Mo5TaV4 (P4/mmm, #123) by DFT (r2SCAN) → formation energy relative to the convex hull 26 meV atom⁻¹, cohesive energy 5.60 eV atom⁻¹, total density of states (TDOS) at E_F 0.66 per eV per atom, bare electronic specific heat coefficient γ 15.5 mJ/(mol K²), density ρ 9.71 g/cm3, formation energy E_f calculated with spin–orbit coupling (SOC) -0.125 eV atom⁻¹
Co2GeLaP (I4mm, #107) by PBEsol+DMFT → Sommerfeld coefficient γ 36.550 mJ/(mol K²)
RhZn (Pm-3m), (110) surface, 14.7 Å film by PBEsol+DMFT → Sommerfeld coefficient γ 3.492 mJ/(mol K²)
F6VZr (Fm-3m, #225) by r2SCAN+U → heat capacity C_v at 50 K 40.0 J/(mol K), heat capacity C_v at 100 K 91.2 J/(mol K), heat capacity C_v at 200 K 144.0 J/(mol K), heat capacity C_v at 298 K 167.2 J/(mol K), heat capacity C_v at 600 K 189.6 J/(mol K), heat capacity C_v at 1000 K 196.0 J/(mol K)
melt-quenched amorphous B0.32Ge0.23Zr0.23Si0.22O1.84 by r2SCAN+rVV10 (remark: a learned potential made the glass) → S_vib(300 K) 1.98 k_B per atom, zero-point vibrational energy (ZPVE) 96.8 meV atom⁻¹
Ca2NNa (P-3m1, #164) by r2SCAN+rVV10, harmonic → high-to-low edge ratio of the lowest-lying vibrational band gap at the r2SCAN level (1 if no gap opens) 1, ZPVE (r²SCAN) 39.2 meV atom⁻¹, r²SCAN-calculated S_vib at 298 K 118.8 J/(mol K)
AgMgF6 (P-1) by DFT (r2SCAN) → phonon contribution to the entropy (T = 50 K) 13.6 J/(mol K), phonon contribution to the entropy (T = 100 K) 50.4 J/(mol K), phonon contribution to the entropy (T = 200 K) 128.0 J/(mol K), phonon contribution to the entropy (T = 298 K) 189.6 J/(mol K), phonon contribution to the entropy (T = 600 K) 316.0 J/(mol K), phonon contribution to the entropy (T = 1000 K) 415.2 J/(mol K)
PtIn5 (P21/m) by DFT (r2SCAN) → formation energy relative to the convex hull 55 meV atom⁻¹, cohesive energy 3.20 eV atom⁻¹, total density of states (TDOS) at E_F 0.39 per eV per atom, bare electronic specific heat coefficient γ 5.46 mJ/(mol K²), density ρ 9.05 g/cm3, formation energy E_f calculated with spin–orbit coupling (SOC) -0.246 eV atom⁻¹
Ca2GaNi2 (C2/m, #12) by PBEsol+DMFT → Sommerfeld coefficient γ 6.090 mJ/(mol K²)
RuW2 (P-3m1, #164) by PBEsol+DMFT → Sommerfeld coefficient γ 8.181 mJ/(mol K²)
Se8Zr5 (Cm, #8) by r2SCAN+rVV10 → formation energy relative to the convex hull 78 meV atom⁻¹, cohesive energy 5.48 eV atom⁻¹, total density of states (TDOS) at E_F 0.45 per eV per atom, bare electronic specific heat coefficient γ 13.7 mJ/(mol K²), density ρ 5.89 g/cm3
Ag5Al4Ga2 (C2/m, #12) by DFT (r2SCAN) → formation energy relative to the convex hull 109 meV atom⁻¹, cohesive energy 3.06 eV atom⁻¹, total density of states (TDOS) at E_F 0.30 per eV per atom, bare electronic specific heat coefficient γ 7.7 mJ/(mol K²), density ρ 6.56 g/cm3
Na4P2S6 (C2/m, #12) by DFT (r2SCAN) → heat capacity C_v at 50 K 71 J/(mol K), heat capacity C_v at 100 K 160 J/(mol K), heat capacity C_v at 200 K 233 J/(mol K), heat capacity C_v at 298 K 263 J/(mol K), heat capacity C_v at 600 K 288 J/(mol K), heat capacity C_v at 1000 K 295 J/(mol K)
AuHfTiW (P4/nmm, #129) by r2SCAN, quasi-harmonic to first order, at constant pressure, with the electrons' part, if any → heat capacity at constant pressure at 300 K (r2SCAN) 99.2 J/(mol K)
CrNbP (P-62m, #189) by DFT (r2SCAN) → formation energy relative to the convex hull 25 meV atom⁻¹, cohesive energy 5.17 eV atom⁻¹, total density of states (TDOS) at E_F 0.52 per eV per atom, bare electronic specific heat coefficient γ 3.69 mJ/(mol K²), density ρ 7.12 g/cm3
CrNi2S4 (I-42m, #121) by PBEsol+DMFT → Sommerfeld coefficient γ 18.361 mJ/(mol K²)